DFT results

SiC (P-6m2) was studied in DFT-r2SCAN, where its mean electron mass equals 0.38 electron masses. When SiC (alpha, wurtzite, P63mc) is measured, the electron mass is 0.6 m_e (300 K).
AlIn<sub>2</sub>P<sub>2</sub>Sb (I-4m2, no. 119) was studied in PBEsol0, where its computed band gap equals 1.62 eV.
Within DFT-PBEsol, KN3 (R-3m) is found to have a mean electron mass of 1.09 electron masses.
Within DFT-HSE06, CsCuCd<sub>2</sub>Se<sub>3</sub> (cesium copper cadmium selenide) (P4<sub>2</sub>/mmc, no. 131) is found to have a computed least direct gap of 0.82 eV.
NaLi(BF4)2 (I-4m2) was studied in DFT-r2SCAN, where its volume equals 10.5 Å³ per atom.
Within DFT-r2SCAN, La<sub>2</sub>Mg<sub>2</sub>BeSi<sub>3</sub> (lanthanum magnesium beryllium silicide) (Amm2, no. 38) is found to have a net moment of 0.00 μB per atom.
Within a learned potential, quasi-harmonic to first order, on a structure that the potential relaxed and DFT didn't, La<sub>2</sub>Yb<sub>2</sub>Sb<sub>3</sub> (lanthanum ytterbium antimonide) (I2<sub>1</sub>3, no. 199) is found to have a thermal expansion along c at 300 K by a learned potential of 13.8 10⁻⁶/K.
Within DFT-r2SCAN, Tl<sub>2</sub>PbMo<sub>3</sub>Se<sub>4</sub> (thallium lead molybdenum selenide) (P2<sub>1</sub>/m, no. 11) is found to have a net moment of 0.00 μB per atom.
Within DFT-PBE, intermetallic Fe<sub>2</sub>PtCo (Pmmm, no. 47) (on the lattice of Fe2PtPd) is found to have a density of states within about 0.2 eV of the Fermi level of 1.058 states/eV per atom, a mean Fermi velocity of 2.969 10⁵ m/s, a spin polarisation near the Fermi level of -68.53 % and a largest spin moment on one atom of 2.829 μB.
CaCd(SeCN)4 (C2) was studied in DFT-r2SCAN, where its electronic permittivity equals 3.59, its lowest optical vibration at Γ equals 25 cm⁻¹ and its highest vibration at Γ, with the longitudinal shift equals 2188 cm⁻¹.
Au2AgSn (P-6m2) was studied in DFT-PBE, where its energy of formation equals 0.00 eV per atom.
Within DFT-PBEsol, ordered Ga<sub>0.5</sub>Al<sub>0.5</sub>P<sub>0.5</sub>Sb<sub>0.5</sub> (P3m1, no. 156) is found to have a shear modulus (Hill average) of 36.73 GPa, a Young's modulus (Hill average) of 92.97 GPa, an elastic constant C11 of 122.0 GPa, an elastic constant C12 of 43.85 GPa and an elastic constant C13 of 30.94 GPa.